Q: What does HSE06 + SOC give for holes in Cu3PSe3S (Cm)?
A: The peak τ-scaled power factor σS²/τ at 300 K is 15 ×10¹⁰ W/(m K² s), the peak τ-scaled power factor σS²/τ at 600 K is 52 ×10¹⁰ W/(m K² s) and the peak τ-scaled power factor σS²/τ at 900 K is 86 ×10¹⁰ W/(m K² s).

Task: estimate the r²SCAN + SOC result for electrons in the conduction band of tetragonal TaO(PO<sub>4</sub>).
Answer: peak τ-scaled power factor σS²/τ at 300 K 19 ×10¹⁰ W/(m K² s), peak τ-scaled power factor σS²/τ at 600 K 43 ×10¹⁰ W/(m K² s) and peak τ-scaled power factor σS²/τ at 900 K 58 ×10¹⁰ W/(m K² s)

Task: estimate the HSE06 + SOC result for p-type conduction in BaCaMgSb2 (No. 36).
Answer: peak τ-scaled power factor σS²/τ at 300 K 2.5 ×10¹⁰ W/(m K² s), peak τ-scaled power factor σS²/τ at 600 K 7.5 ×10¹⁰ W/(m K² s) and peak τ-scaled power factor σS²/τ at 900 K 15 ×10¹⁰ W/(m K² s)

Task: estimate the r²SCAN + SOC result for electrons in the conduction band of SrZrV<sub>2</sub>O<sub>8</sub> (strontium zirconium vanadium oxide) (C2/m).
Answer: peak τ-scaled power factor σS²/τ at 300 K 6.1 ×10¹⁰ W/(m K² s), peak τ-scaled power factor σS²/τ at 600 K 13 ×10¹⁰ W/(m K² s) and peak τ-scaled power factor σS²/τ at 900 K 18 ×10¹⁰ W/(m K² s)

Task: estimate the HSE06 + SOC result for valence-band holes in Na<sub>2</sub>GeS<sub>3</sub> (P2<sub>1</sub>/c).
Answer: peak τ-scaled power factor σS²/τ at 300 K 5.2 ×10¹⁰ W/(m K² s), peak τ-scaled power factor σS²/τ at 600 K 10 ×10¹⁰ W/(m K² s) and peak τ-scaled power factor σS²/τ at 900 K 13 ×10¹⁰ W/(m K² s)

Q: What does HSE06 + SOC give for valence-band holes in Sr<sub>3</sub>Y<sub>2</sub>O<sub>6</sub> (strontium yttrium oxide) (I4/mmm)?
A: The peak τ-scaled power factor σS²/τ at 300 K is 5.8 ×10¹⁰ W/(m K² s), the peak τ-scaled power factor σS²/τ at 600 K is 19 ×10¹⁰ W/(m K² s) and the peak τ-scaled power factor σS²/τ at 900 K is 35 ×10¹⁰ W/(m K² s).

Task: estimate the HSE06 + SOC result for holes in BaLa2PtO5 (P4/mbm).
Answer: peak τ-scaled power factor σS²/τ at 300 K 10 ×10¹⁰ W/(m K² s), peak τ-scaled power factor σS²/τ at 600 K 15 ×10¹⁰ W/(m K² s) and peak τ-scaled power factor σS²/τ at 900 K 15 ×10¹⁰ W/(m K² s)

Task: estimate the r²SCAN + SOC result for valence-band holes in Cu<sub>3</sub>AsS<sub>4</sub> (P-43m) (remark: The undoped crystal's own electrons and holes change the coefficient by 10 μV/K or more up to 10²¹ per cm³ at 300 K, up to 10²¹ at 600 K and up to 10²¹ at 900 K, and the second set's often at heavier doping and lower temperature too. Those values hang on the overlap, and on giving electrons and holes the same relaxation time. r2SCAN can close a real gap. HSE06 gives these bands no gap).
Answer: peak τ-scaled power factor σS²/τ at 300 K 5.1 ×10¹⁰ W/(m K² s), peak τ-scaled power factor σS²/τ at 600 K 17 ×10¹⁰ W/(m K² s) and peak τ-scaled power factor σS²/τ at 900 K 26 ×10¹⁰ W/(m K² s)

Task: estimate the r²SCAN + SOC result for valence-band holes in CdAl<sub>4</sub>As<sub>4</sub>Se (R3m).
Answer: largest ratio of power factor to scattering time at 300 K with a thermopower of at least 100 μV/K in magnitude 4.2 ×10¹⁰ W/(m K² s)

Q: What does HSE06 + SOC give for valence-band holes in SrGaNbO<sub>5</sub> (strontium gallium niobium oxide) (C2/c)?
A: The peak τ-scaled power factor σS²/τ at 300 K is 13 ×10¹⁰ W/(m K² s), the peak τ-scaled power factor σS²/τ at 600 K is 22 ×10¹⁰ W/(m K² s) and the peak τ-scaled power factor σS²/τ at 900 K is 26 ×10¹⁰ W/(m K² s).

Task: estimate the HSE06 + SOC result for valence-band holes in NASICON-type NaSn<sub>2</sub>(PO<sub>4</sub>)<sub>3</sub> (R-3) (remark: The holes are so heavy that they may hop rather than move in bands, which the calculation assumes).
Answer: peak τ-scaled power factor σS²/τ at 300 K 4.5 ×10¹⁰ W/(m K² s), peak τ-scaled power factor σS²/τ at 600 K 5.2 ×10¹⁰ W/(m K² s) and peak τ-scaled power factor σS²/τ at 900 K 5.6 ×10¹⁰ W/(m K² s)

Task: estimate the r²SCAN + SOC result for electrons in the conduction band of SrS<sub>3</sub> (strontium sulfide) (P-42<sub>1</sub>m).
Answer: largest ratio of power factor to scattering time at 300 K with a thermopower of at least 100 μV/K in magnitude 14 ×10¹⁰ W/(m K² s)